Simulation summary

## orthorhombic GeS2 (Fdd2)
r²SCAN+rVV10 results
cell volume V (Z = 24): 1824 Å³

## Y4Rh4PbSi3 (#107)
DFT (PBEsol) results
unit cell volume: 465.0 Å³
number of atoms in the cell: 24

## Ca2Au2AsBi (#156)
PBEsol+D3 results
volume of the unit cell: 135.8 Å³
number of atoms in the cell: 6

## Hf2ZrTiS4Se4 (#12)
PET-OMat-S+D3(BJ) (machine-learned potential) results
unit cell volume: 533.0 Å³
number of formula units Z: 2
volume per atom: 22.21 Å³

## CdCl2-type CoCl2
PBE+U results
volume of the conventional unit cell (hexagonal axes, Z = 3): 227.3 Å³

## BeZn3Te3S (#160)
PET-OMAD-S (machine-learned potential) results
conventional cell volume (hexagonal axes, 24 atoms): 579.5 Å³

## CuNiAgIn (#25)
SevenNet-0 (machine-learned potential) results
unit-cell volume: 122.3 Å³
number of atoms in the cell: 8

## AlB2-type MgB2
RPBE results
unit cell volume: 29.70 Å³
number of formula units Z: 1

## Ca2CrZrO6 (#14)
r²SCAN+U results
volume of the conventional unit cell (Z = 2): 234.0 Å³

## TaIr5 (#65)
SevenNet-0 (machine-learned potential) results
volume of the unit cell (12 atoms): 180.3 Å³

## Fe3SnGe2 (#191)
DFT (r2SCAN) results
unit cell volume: 94.08 Å³
number of formula units Z: 1

## ScGa5N6 (#8)
PET-OMAD-S (machine-learned potential) results
unit cell volume (24 atoms): 284.1 Å³

## Mg2Hg (#129)
DFT (r2SCAN) results
unit cell volume: 131.1 Å³
number of atoms in the cell: 6
volume per atom: 21.85 Å³

## CsLaBe4N4 (#125)
r²SCAN+rVV10 results
volume of the unit cell (Z = 2): 273.8 Å³

## CdZn2Se3 (#44)
DFT-LDA results
volume of the conventional unit cell: 281.3 Å³
number of formula units Z: 2

## SiMoN2F4 (#38)
PET-MAD-S 1.6+D3(BJ) (machine-learned potential) results
conventional cell volume: 227.0 Å³
number of atoms in the cell: 16
volume per atom: 14.19 Å³

## Mo2PdIr5 (#38)
hybrid DFT (HSE06) results
unit cell volume: 227.6 Å³
number of atoms in the cell: 16

## NiIrCl5 (C2/m)
r²SCAN+U+rVV10 results
unit cell volume: 598.6 Å³
number of atoms in the cell: 28

## BaC2 (#15)
DFT (r2SCAN) results
unit-cell volume (12 atoms): 280.4 Å³
volume per atom: 23.37 Å³

## SnZrSe2Te2 (#12)
r²SCAN+D3(BJ) results
remark: doubtful: it relaxed to a cell whose proportions differ from the given one's by over 8%
unit cell volume (Z = 2): 356.0 Å³

## Li3Ag2F5 (Immm)
DFT (PBE) results
conventional cell volume: 241.6 Å³
number of formula units Z: 2

## hollandite-type MnO2
hybrid DFT (HSE06) results
volume of the conventional unit cell (24 atoms): 265.9 Å³

## La2Co3RuP4 (P-4m2)
DFT (r2SCAN) results
unit cell volume: 153.5 Å³
number of formula units Z: 1

## Mg2SeS (#115)
DFT (r2SCAN) results
cell volume V: 97.27 Å³
number of atoms in the cell: 4